Simulation summary

Q: What does DFT-PBEsol give for tetragonal strontium niobium tin oxide (Sr₂NbSnO₆) (I4/m)?
A: The unit-cell volume (Z = 2) is 273.4 Å³ and the volume per atom is 13.67 Å³.

Q: What does PET-OMat-S (machine-learned potential) give for Sn5SSe2Te2 (Imm2)?
A: The conventional cell volume (20 atoms) is 591.4 Å³.

Q: What does DFT-r2SCAN give for trigonal intermetallic V₂Fe (P3̄m1) (remark: doubtful: a missing or small moment may come from starting with too little spin, or none)?
A: The conventional cell volume is 36.40 Å³, the number of atoms in the cell is 3 and the volume per atom is 12.13 Å³.

Task: estimate the PET-OMat-S (machine-learned potential) result for monoclinic cesium calcium cadmium telluride (Cs₂CaCd₂Te₄) (C2/m).
Answer: cell volume (18 atoms) 715.3 Å³

Task: estimate the revPBE+D3 result for monoclinic potassium gadolinium fluoride (K₃GdF₆) (P2₁/c).
Answer: unit cell volume 397.0 Å³, number of atoms in the cell 20 and volume per atom 19.85 Å³

Task: estimate the DFT-r2SCAN result for triclinic K₂ClBr (P1̄).
Answer: unit cell volume 268.2 Å³ and number of formula units Z 2

Q: What does DFT-r2SCAN give for monoclinic PtIBrCl (C2)?
A: The unit cell volume is 955.3 Å³ and the number of atoms in the cell is 32.

Task: estimate the DFT-r2SCAN result for trigonal In₄B₂P₃As₃ (P3m1).
Answer: cell volume V 267.0 Å³, number of formula units Z 1 and volume per atom 22.25 Å³

Task: estimate the DFT-r2SCAN result for monoclinic rubidium bismuth oxide (Rb₄Bi₂O₅) (Cm).
Answer: unit cell volume 541.4 Å³, number of formula units Z 2 and volume per atom 24.61 Å³

Task: estimate the r2SCAN+rVV10 result for orthorhombic AlLi₅Cs₆As₂Te₂Se₂ (Ibam).
Answer: conventional cell volume (Z = 4) 2190 Å³

Task: estimate the r2SCAN+rVV10 result for cubic lithium silver telluride (LiAgTe) (F4̄3m).
Answer: volume of the unit cell 282.4 Å³ and number of formula units Z 4

Task: estimate the DFT-HSE06 result for CaK2Se2 (P-3m1).
Answer: conventional cell volume 159.5 Å³ and number of formula units Z 1

Task: estimate the DFT-r2SCAN result for tetragonal intermetallic Th₃Pb₂ (P4/mbm).
Answer: cell volume 317.6 Å³ and number of atoms in the cell 10

Q: What does r2SCAN-L give for tetragonal intermetallic Ti₂Au (I4/mmm)?
A: The cell volume is 102.8 Å³ and the number of atoms in the cell is 6.

Task: estimate the DFT-PBEsol result for AlNiP (P-6m2).
Answer: conventional cell volume (3 atoms) 39.91 Å³ and volume per atom 13.30 Å³

Task: estimate the SevenNet-0 (machine-learned potential) result for monoclinic intermetallic Zn₃Ag₅ (Pm).
Answer: volume of the unit cell (Z = 1) 135.5 Å³ and volume per atom 16.93 Å³

Q: What does DFT-r2SCAN give for monoclinic GdB₂O₅H (P2₁)?
A: The unit cell volume (Z = 4) is 359.3 Å³.

Task: estimate the r2SCAN+U result for rhombohedral MnPb₂TeO₆ (R3).
Answer: cell volume (hexagonal axes) 402.6 Å³ and number of formula units Z 3

Task: estimate the PET-OMAD-S (machine-learned potential) result for tetragonal intermetallic V₄W₃ (I4/mmm).
Answer: unit cell volume 197.8 Å³ and number of formula units Z 2

Task: estimate the DFT-HSE06 result for scheelite-type BaMoO4 (I41/a).
Answer: unit cell volume 404.0 Å³ and number of formula units Z 4

Task: estimate the r2SCAN+U result for cubic potassium cobalt fluoride (KCo₂F₆) (F4̄3m).
Answer: cell volume V 491.0 Å³ and number of atoms in the cell 36

Task: estimate the DFT-r2SCAN result for orthorhombic NiCN₂ (Cmcm).
Answer: unit-cell volume 156.6 Å³ and number of formula units Z 4

Q: What does DFT-r2SCAN give for Zn2Hg3SeTe4 (Immm)?
A: The unit cell volume (20 atoms) is 510.7 Å³ and the volume per atom is 25.53 Å³.

Task: estimate the DFT-r2SCAN result for orthorhombic intermetallic La₃Ir₄Zn₄ (Immm).
Answer: conventional cell volume (22 atoms) 433.8 Å³

Q: What does DFT-PBEsol give for trigonal WGeC₂ (P3m1)?
A: The volume of the conventional unit cell (Z = 1) is 49.56 Å³.

Task: estimate the r2SCAN+rVV10 result for trigonal SrSiSO₆ (P312).
Answer: unit-cell volume 98.75 Å³ and number of formula units Z 1

Task: estimate the DFT-r2SCAN result for monoclinic lithium gadolinium ytterbium sulfide (LiGdYbS₃) (C2/m).
Answer: unit-cell volume (24 atoms) 502.1 Å³ and volume per atom 20.92 Å³

Task: estimate the DFT-r2SCAN result for cubic cesium vanadium selenide (Cs₄VSe₄) (P4̄3n).
Answer: unit cell volume (Z = 8) 2975 Å³ and volume per atom 41.32 Å³

Task: estimate the DFT-r2SCAN result for orthorhombic Re₂TbSiC (Cmcm).
Answer: volume of the unit cell (Z = 4) 310.4 Å³

Q: What does DFT-r2SCAN give for tetragonal hafnium chromium boride (HfCr₂B₂) (I4/mmm)?
A: The cell volume V is 106.5 Å³, the number of formula units Z is 2 and the volume per atom is 10.65 Å³.

Q: What does DFT-r2SCAN give for Sr3MnFeO7 (I4mm)?
A: The unit cell volume (Z = 2) is 292.4 Å³.

Q: What does r2SCAN0 give for AgCuCdSnTe4 (I-4)?
A: The cell volume (Z = 2) is 507.7 Å³.